monoclinic Na3Ce2MnSe6 (C2/m) / r²SCAN+rVV10 / first-neighbor distance r(Mn–Se): 2.79 Å / first-neighbor distance r(Ce–Se): 2.89 Å / first-neighbor distance r(Na–Se): 2.98 Å
hexagonal Ca2Zn2I (P63/mmc) / r²SCAN+rVV10 / shortest Zn–Zn bond length: 2.48 Å / first-neighbor distance r(Ca–Zn): 3.11 Å / first-neighbor distance r(Ca–I): 3.41 Å
monoclinic Cs3GeTe3 (C2/c) / r²SCAN+rVV10 / shortest Ge–Ge bond length: 2.57 Å / first-neighbor distance r(Ge–Te): 2.59 Å / first-neighbor distance r(Cs–Te): 3.68 Å
trigonal PdGeTeO6 (P-31c) / r2SCAN / first-neighbor distance r(Ge–O): 1.90 Å / first-neighbor distance r(Te–O): 1.93 Å / first-neighbor distance r(Pd–O): 2.25 Å
triclinic CsCeSn2Br8 (P-1) / r²SCAN+U / first-neighbor distance r(Sn–Br): 2.65 Å / first-neighbor distance r(Ce–Br): 2.89 Å / first-neighbor distance r(Cs–Br): 3.54 Å
La2Ni4GaSb3 (P-4m2) / r2SCAN / first-neighbor distance r(Ni–Ga): 2.50 Å / first-neighbor distance r(Ni–Sb): 2.50 Å / first-neighbor distance r(La–Sb): 3.31 Å
cubic BaAuAl (P213) / r2SCAN / first-neighbor distance r(Au–Al): 2.52 Å / first-neighbor distance r(Ba–Au): 3.27 Å
LaHfIr2Al (I-4m2) / r2SCAN / first-neighbor distance r(Hf–Ir): 2.63 Å / first-neighbor distance r(Ir–Al): 2.63 Å / first-neighbor distance r(La–Ir): 3.25 Å
triclinic C13H16N4OS (P-1) / r²SCAN+rVV10 / first-neighbor distance r(H–O): 1.00 Å / first-neighbor distance r(H–N): 1.03 Å / first-neighbor distance r(C–H): 1.08 Å / first-neighbor distance r(C–N): 1.31 Å / first-neighbor distance r(C–O): 1.34 Å / shortest C–C bond length: 1.38 Å
monoclinic CsRb2TlBr4 (P2/m) / r²SCAN+rVV10 / first-neighbor distance r(Rb–Br): 3.37 Å / first-neighbor distance r(Tl–Br): 3.39 Å / first-neighbor distance r(Cs–Br): 3.51 Å
rhombohedral Co3Ga3Ge (R-3m) / r2SCAN / first-neighbor distance r(Co–Ga): 2.44 Å / first-neighbor distance r(Co–Ge): 2.44 Å
monoclinic ThTe2I2 (C2/m) / r²SCAN+rVV10 / shortest Te–Te bond length: 2.74 Å / first-neighbor distance r(Th–I): 3.16 Å